Compound  Space group  Functional  Remark  Volume scaling exponent of the magnetic moment  Modulus of hydrostatic compression [GPa]
Ba2Ni2Ga  R-3m  r2SCAN+rVV10  -  -2.19  24.9
Pt3Mn2La  P6/mmm  r2SCAN meta-GGA  -  0.45  137
Gd2AuAl6Si4  R-3m  r2SCAN meta-GGA  -  0.01  88.8
Mg2Co3Ga4  Fmmm  r2SCAN meta-GGA  -  0.67  99.0
Zr3Co2Au  P4/mmm  r2SCAN meta-GGA  -  1.28  136
RhCo3Sc2  P6_3/mmc  r2SCAN meta-GGA  -  1.20  146
Ti2GaTe4  C2/m  r2SCAN+rVV10  -  -1.14  30.6
Cu2NiSnS4  C2  r2SCAN meta-GGA  -  0.58  75.9
Ru4Zr5Sc  P4/mmm  r2SCAN meta-GGA  -  2.23  125
InMnAg2Se4  I-4  r2SCAN+rVV10  -  0.51  55.3
Mn6O7F5  Cm  r2SCAN+U  -  0.15  101
TiFeBa2O6  P3m1  r2SCAN+U  -  0.45  135
AuGd2  Pnma  r2SCAN meta-GGA  -  0.08  59.9
Ga4Ti2Ho  I4/mmm  r2SCAN meta-GGA  4f moments left out  1.22  103
Ti2FeCoRh2Al2  P-4m2  r2SCAN meta-GGA  -  1.41  201
WCo3Al2  P4/mmm  r2SCAN meta-GGA  -  3.78  177
NbFe5  F-43m  r2SCAN meta-GGA  -  0.90  171
W2Co3Si  P63/mmc  r2SCAN meta-GGA  -  6.40  311
Nb2CoSi2  Immm  r2SCAN meta-GGA  -  15.5  215
Al4Mn5Ta  P4/mmm  r2SCAN meta-GGA  -  0.96  102
ZnPd4  R-3m  r2SCAN meta-GGA  -  0.41  170
AuCoTi4  P4/mmm  r2SCAN meta-GGA  -  2.28  144